First-principles data

At the PBE0 level, the Ba<sub>Hf</sub>-N<sub>O</sub> complex in monoclinic hafnium dioxide (remark: the host may rearrange around Ba_Hf–N_O(+3); the host may rearrange around Ba_Hf(0); the host may rearrange around N_O(+3)) shows a complex binding energy (> 0 is attractive) for Ba<sub>Hf</sub><sup>0</sup> + N<sub>O</sub><sup>+3</sup> → (Ba<sub>Hf</sub>–N<sub>O</sub>)<sup>+3</sup> of 3.15 eV.

According to r2SCAN meta-GGA, the (10-11) surface of Ca2RhAl3 (space group P63/mmc) (ending in half a plane of Al over Rh) has a workfunction of 3.43 eV.

At the r2SCAN meta-GGA level, Zr<sub>2</sub>NiZn<sub>16</sub> (space group R3m) shows a nickel electric field gradient (V<sub>zz</sub>) of -1.46 ×10²¹ V/m², an asymmetry parameter of the electric field gradient at Ni of 0.00, a magnitude of the Ni quadrupole coupling constant of 5.72 MHz and a max. NQR freq. (Ni) of 2.86 MHz.

At the r2SCAN with HSE06 band edges level, Ge<sub>B</sub> in tin(II) tetraborate (space group Pmn2<sub>1</sub>) (4b lattice site, (x, y, z) = (0.12, 0.67, 0.45), growth limit where this defect forms most easily) (remark: further charges may be stable) shows a defect formation energy with E<sub>F</sub> halfway between the VBM and CBM of 2.60 eV.

At the r2SCAN with HSE06 band edges level, Mn<sub>Sc</sub> in Sr<sub>2</sub>BiScO<sub>6</sub> (space group P2<sub>1</sub>/c) (remark: further charges may be stable) shows a photoluminescence linewidth at room temperature for recombination of a valence-band hole with the defect in charge state 0 of 0.53 eV.

At the r2SCAN+rVV10 with HSE06 band edges level, As<sub>Ga</sub> in chalcopyrite GaSb<sub>0.5</sub>As<sub>0.5</sub> shows a (+2/+1) charge transition level above the VBM of 0.11 eV, a (+2/+1) charge transition level below the CBM of 0.96 eV, a (+1/0) charge transition level above the VBM of 0.48 eV and a donor ionization energy (+1/0) of 0.59 eV.

At the r2SCAN+U level, NaZnVF<sub>6</sub> (space group P-31c) shows a ΔE<sub>hull</sub> of 20 meV per atom and a crystallographic density D<sub>x</sub> of 3.67 g cm⁻³.

According to r2SCAN meta-GGA, AgAl (space group P-6m2) has an Ag 4d partial density of states at the Fermi level per eV per Ag atom of 0.047 and an Al 3p partial density of states at the Fermi level per eV per Al atom of 0.22.